Computed values

At the MACE-MPA-0 (machine-learned potential) level, orthorhombic Mn2Co5Si (Pbam, #55) shows a conventional cell volume (Z = 2) of 177.2 Å³.
At the SevenNet-0 (machine-learned potential) level, CePtSi (I41md) shows a conventional cell volume (12 atoms) of 251.7 Å³ and a volume per atom of 20.98 Å³.
According to r²SCAN, P2Pb2O7 (Fd-3m) has a unit cell volume (Z = 8) of 989.5 Å³ and a volume per atom of 11.24 Å³.
According to r²SCAN, tetragonal Hf2FeCo (P4/mmm, #123) has a unit cell volume (Z = 1) of 62.76 Å³.
According to MACE-MPA-0 (machine-learned potential), tetragonal ZrWO5 (I4mm, #107) has a unit cell volume (14 atoms) of 281.2 Å³.
At the HSE06 level, Cs3Au2Cl2Br3 (I4/mmm) shows a cell volume V of 758.4 Å³ and a number of atoms in the cell of 20.
According to rev-vdW-DF2, orthorhombic SnTe (Cmcm, #63) has a volume of the conventional unit cell of 254.7 Å³ and a number of atoms in the cell of 8.
According to PBEsol, tetragonal ZrTaC2 (P4/mmm, #123) has a conventional cell volume (4 atoms) of 46.90 Å³.
According to r²SCAN, rhombohedral Ba4AgAu2Bi (R-3m, #166) has a cell volume V (hexagonal axes) of 852.8 Å³ and a number of formula units Z of 3.
At the r²SCAN level, monoclinic Cu2B2SeS3 (C2, #5) shows a volume of the conventional unit cell of 235.4 Å³, a number of formula units Z of 2 and a volume per atom of 14.71 Å³.
According to PET-MAD-S 1.6 (machine-learned potential), monoclinic YZrP2 (C2/m, #12) has a unit-cell volume of 164.7 Å³ and a number of atoms in the cell of 8.
At the r²SCAN level, orthorhombic ZnCd4SSe4 (Imm2, #44) shows a unit-cell volume of 536.1 Å³, a number of atoms in the cell of 20 and a volume per atom of 26.81 Å³.
At the PBE level, monoclinic Ga4Al4N5P3 (Pm, #6) shows a unit-cell volume (Z = 1) of 229.9 Å³.
At the r²SCAN level, trigonal La3MgAl2O9 (P-3m1, #164) shows a volume of the unit cell (Z = 1) of 168.5 Å³.
According to PBEsol, triclinic Hf2ZrTiO8 (P1, #1) has a unit cell volume (12 atoms) of 132.3 Å³ and a volume per atom of 11.03 Å³.
According to PET-MAD-S 1.6+D3(BJ) (machine-learned potential), trigonal B4P3As (P3m1, #156) has a conventional cell volume of 96.33 Å³ and a number of formula units Z of 1.
At the r²SCAN+U level, monoclinic CoSbO4 (P21/c, #14) shows a volume of the unit cell (12 atoms) of 130.0 Å³.
According to HSE06, CsRb4Br5 (I4/mmm) has a volume of the unit cell (20 atoms) of 880.8 Å³.
At the r²SCAN level, orthorhombic Ba6ScAl3O12 (Amm2, #38) shows a volume of the conventional unit cell (44 atoms) of 671.5 Å³.
At the PBE level, hexagonal NaSnP (P63mc, #186) shows a unit-cell volume of 156.6 Å³ and a number of formula units Z of 2.
At the r²SCAN+D3(BJ) level, rhombohedral Al4PAsSb2 (R3m, #160) shows a volume of the conventional unit cell (hexagonal axes) of 602.0 Å³ and a number of formula units Z of 3.
According to r²SCAN, rhombohedral Sn4Se3Te (R-3m, #166) has a unit cell volume (hexagonal axes, 24 atoms) of 681.6 Å³.
According to PBEsol, monoclinic BeNa2I3Br (Cm, #8) has a volume of the conventional unit cell (Z = 2) of 473.1 Å³ and a volume per atom of 33.79 Å³.
According to PBEsol, cubic Li6SbO5I (F-43m, #216) has a volume of the conventional unit cell of 667.2 Å³ and a number of formula units Z of 4.
At the r²SCAN level, Nb3Sb (Pm-3n) shows a unit cell volume (8 atoms) of 147.0 Å³ and a volume per atom of 18.38 Å³.
According to PBEsol, Nb10V (C2/m) has a unit cell volume of 376.7 Å³ and a number of atoms in the cell of 22.
According to PBEsol, Co5Fe2 (C2/m) has a unit cell volume (Z = 2) of 148.8 Å³.
According to PET-OMat-S+D3(BJ) (machine-learned potential), rhombohedral MgZnO2 (R3m, #160) has a unit-cell volume (hexagonal axes) of 144.2 Å³, a number of formula units Z of 3 and a volume per atom of 12.02 Å³.
According to PBEsol, trigonal ScInAl2N4 (P3m1, #156) has a cell volume V of 100.8 Å³ and a number of formula units Z of 1.
According to r²SCAN, orthorhombic MnCoSn (Pmmn, #59) has a unit-cell volume of 185.9 Å³ and a number of atoms in the cell of 12.
At the SevenNet-0 (machine-learned potential) level, rhombohedral CoNiSi4 (R-3m, #166) shows a volume of the conventional unit cell (hexagonal axes, 18 atoms) of 235.9 Å³.
According to SevenNet-l3i5+D3(BJ) (machine-learned potential), rhombohedral Sb2Se3 has a cell volume V (hexagonal axes, Z = 3) of 388.5 Å³.